Simulation summary

According to SevenNet-0 (machine-learned potential), rhombohedral Pd3Bi2S2 (R-3m) has a cell volume V (hexagonal axes, Z = 3) of 451.5 Å³.
At the r²SCAN level, monoclinic La6Pt5 (C2/m) shows a volume of the unit cell (22 atoms) of 649.4 Å³.
At the r²SCAN level, orthorhombic Ag5Al3 (Fmm2) shows a conventional cell volume of 529.3 Å³, a number of formula units Z of 4 and a volume per atom of 16.54 Å³.
At the optB88-vdW level, monoclinic TaWV2C4 (P2/m) shows a volume of the unit cell of 80.19 Å³, a number of atoms in the cell of 8 and a volume per atom of 10.02 Å³.
At the GGA-PBEsol level, orthorhombic Cs4TeSeO8 (Cmmm) shows a unit cell volume (Z = 2) of 491.4 Å³ and a volume per atom of 17.55 Å³.
According to r2SCAN+rVV10, trigonal InGaSe3 (P3m1) has a volume of the conventional unit cell (5 atoms) of 126.5 Å³ and a volume per atom of 25.31 Å³.
According to GGA-PBEsol, tetragonal ZrVCu2Ga4 (P4mm) has a unit cell volume (8 atoms) of 119.0 Å³.
At the r2SCAN+rVV10 level, hexagonal antiperovskite Ba3SbN shows a volume of the unit cell of 325.3 Å³ and a number of atoms in the cell of 10.
According to PET-OMAD-S (machine-learned potential), GaAlAs2 (P3m1) has a volume of the conventional unit cell of 91.32 Å³, a number of formula units Z of 1 and a volume per atom of 22.83 Å³.
According to r2SCAN+SOC, cubic dititanium carbide has a cell volume of 640.7 Å³ and a number of atoms in the cell of 48.
According to r2SCANh, cubic strontium dinitrate (Pa-3) has a unit cell volume of 466.9 Å³ and a number of formula units Z of 4.
According to r²SCAN, monoclinic FePd3Au (C2/c) has a volume of the unit cell (20 atoms) of 300.3 Å³.
According to GGA-PBEsol, hexagonal NbSiC2 (P6_3mc) has a unit cell volume (Z = 2) of 97.38 Å³.
According to rVV10, trigonal Zr4TeSe7 (P3m1) has a cell volume of 322.5 Å³ and a number of formula units Z of 1.
At the PBE+D3(BJ) level, CdI2-type hafnium(IV) selenide shows a volume of the unit cell of 72.61 Å³, a number of formula units Z of 1 and a volume per atom of 24.20 Å³.
According to DFT-LDA, tetragonal GeSnSSe (P4/mmm) has a unit cell volume of 88.81 Å³, a number of formula units Z of 1 and a volume per atom of 22.20 Å³.
At the PET-OMat-S (machine-learned potential) level, orthorhombic K2TlBr3 (Immm) shows a unit cell volume of 457.6 Å³, a number of formula units Z of 2 and a volume per atom of 38.13 Å³.
According to r²SCAN, monoclinic GaAl(PO4)2 (C2) has a unit-cell volume of 342.2 Å³ and a number of formula units Z of 2.
At the r²SCAN level, tetragonal SrSnN2 (I-4m2) shows a unit-cell volume (8 atoms) of 124.2 Å³ and a volume per atom of 15.52 Å³.
At the PBE+U level, hexagonal Eu5AgSn3 (P6_3/mcm) shows a unit cell volume of 607.3 Å³, a number of atoms in the cell of 18 and a volume per atom of 33.74 Å³.
At the PET-MAD-S 1.6 (machine-learned potential) level, Y4SnN5 (I4/m) shows a cell volume V of 291.1 Å³ and a number of formula units Z of 2.
At the r²SCAN level, pyrite-type SiP2 (Pa-3) shows a unit cell volume (Z = 4) of 187.7 Å³ and a volume per atom of 15.64 Å³.
According to r²SCAN, Mg3Hg2Te5 (R3m) has a cell volume (hexagonal axes) of 1034 Å³ and a number of formula units Z of 3.
At the r2SCAN+U level, Sr7Cu8CoO16 (Cm) shows a cell volume of 827.5 Å³ and a number of atoms in the cell of 64.
According to GGA-PBEsol, Mn4PtPd2Ni3 (P4mm) has a volume of the conventional unit cell of 129.2 Å³, a number of formula units Z of 1 and a volume per atom of 12.92 Å³.
At the PBE+D3(BJ) level, orthorhombic GaSbSe3 (Pnma) shows a unit cell volume of 531.4 Å³ and a number of atoms in the cell of 20.
According to r2SCAN+rVV10, monoclinic Ge2P2S6 (Pc) has a cell volume of 456.0 Å³, a number of atoms in the cell of 20 and a volume per atom of 22.80 Å³.
At the EAM (force field) level, tetragonal TaCo2Ni (I-4m2) shows a unit cell volume of 97.49 Å³ and a number of formula units Z of 2.
According to r²SCAN, orthorhombic Cr2Ga3Si (Fmmm) has a volume of the conventional unit cell of 385.9 Å³, a number of formula units Z of 4 and a volume per atom of 16.08 Å³.
According to vdW-DF-C09, orthorhombic caesium peroxide (Immm) has a unit cell volume (8 atoms) of 192.8 Å³ and a volume per atom of 24.10 Å³.
According to SOGGA, rhombohedral Mg3Cu2Se5 (R-3m) has a volume of the conventional unit cell (hexagonal axes) of 553.4 Å³ and a number of atoms in the cell of 30.
At the HSEsol level, orthorhombic Cs2CuSb (Cmcm) shows a cell volume (16 atoms) of 683.8 Å³.